Calculated properties

At the DFT-r2SCAN level, AgCu(SeO4)2 (P-1) (at 300 K) shows an intragrain lattice thermal conductivity along a for a grain size of 100 nm of 2.4 W/m·K, an intragrain lattice thermal conductivity along b for a grain size of 100 nm of 2.1 W/m·K and a phonon thermal conductivity in the c direction inside one 100 nm grain of 1.9 W/m·K. At the DFT-r2SCAN level, Cr3Sn2Se8 (C2/m) (at 600 K) (remark: metallic, and in good metals electrons carry most of the heat; the lattice part leaves out scattering by electrons, so may be too high) shows an intragrain lattice thermal conductivity along a for a grain size of 100 nm of 0.87 W/m·K, an intragrain lattice thermal conductivity along b for a grain size of 100 nm of 1.1 W/m·K and a phonon thermal conductivity in the c direction inside one 100 nm grain of 0.64 W/m·K. At the DFT-r2SCAN level, Zn2InGaO5 (P63/mmc) (at 300 K) shows an intragrain lattice thermal conductivity along a for a grain size of 100 nm of 14 W/m·K, an intragrain lattice thermal conductivity along b for a grain size of 100 nm of 14 W/m·K and a phonon thermal conductivity in the c direction inside one 100 nm grain of 4.5 W/m·K. According to DFT-r2SCAN, Mg2ZnS3 (Cc) (at 300 K) has an intragrain lattice thermal conductivity along a for a grain size of 100 nm of 6.5 W/m·K, an intragrain lattice thermal conductivity along b for a grain size of 100 nm of 5.7 W/m·K and a phonon thermal conductivity in the c direction inside one 100 nm grain of 6.8 W/m·K. According to DFT-r2SCAN, Cs2Zn3O4 (Ibam) (at 300 K) has an intragrain lattice thermal conductivity along a for a grain size of 100 nm of 3.4 W/m·K, an intragrain lattice thermal conductivity along b for a grain size of 100 nm of 2.4 W/m·K and a phonon thermal conductivity in the c direction inside one 100 nm grain of 0.94 W/m·K. According to r2SCAN+U, Ti3O5 (trititanium pentaoxide) (C2/m) (at 600 K) has an intragrain lattice thermal conductivity along a for a grain size of 100 nm of 2.9 W/m·K, an intragrain lattice thermal conductivity along b for a grain size of 100 nm of 5.9 W/m·K and a phonon thermal conductivity in the c direction inside one 100 nm grain of 2.8 W/m·K. According to DFT-r2SCAN, Ge(PO4)F (Pnma) (at 300 K) has an intragrain lattice thermal conductivity along a for a grain size of 100 nm of 6.1 W/m·K, an intragrain lattice thermal conductivity along b for a grain size of 100 nm of 8.4 W/m·K and a phonon thermal conductivity in the c direction inside one 100 nm grain of 3.5 W/m·K. According to DFT-r2SCAN, BaLaON (Pca21) (at 600 K) has an intragrain lattice thermal conductivity along a for a grain size of 100 nm of 2.0 W/m·K, an intragrain lattice thermal conductivity along b for a grain size of 100 nm of 1.5 W/m·K and a phonon thermal conductivity in the c direction inside one 100 nm grain of 3.6 W/m·K. At the r2SCAN+rVV10 level, Ag2MgSnTe4 (I-4) (at 300 K) shows an intragrain lattice thermal conductivity along a for a grain size of 100 nm of 0.69 W/m·K, an intragrain lattice thermal conductivity along b for a grain size of 100 nm of 0.69 W/m·K and a phonon thermal conductivity in the c direction inside one 100 nm grain of 0.61 W/m·K. At the r2SCAN+rVV10 level, La3MnAlSe7 (P63) (at 300 K) shows an intragrain lattice thermal conductivity along a for a grain size of 100 nm of 0.77 W/m·K, an intragrain lattice thermal conductivity along b for a grain size of 100 nm of 0.77 W/m·K and a phonon thermal conductivity in the c direction inside one 100 nm grain of 1.2 W/m·K. According to DFT-r2SCAN, K2CdAu4S4 (Ibam) (at 300 K) has an intragrain lattice thermal conductivity along a for a grain size of 100 nm of 0.46 W/m·K, an intragrain lattice thermal conductivity along b for a grain size of 100 nm of 0.42 W/m·K and a phonon thermal conductivity in the c direction inside one 100 nm grain of 0.28 W/m·K. At the DFT-r2SCAN level, HfTi2Ni4Sb4 (I-42m) (at 600 K) shows an intragrain lattice thermal conductivity along a for a grain size of 100 nm of 2.9 W/m·K, an intragrain lattice thermal conductivity along b for a grain size of 100 nm of 2.9 W/m·K and a phonon thermal conductivity in the c direction inside one 100 nm grain of 2.8 W/m·K.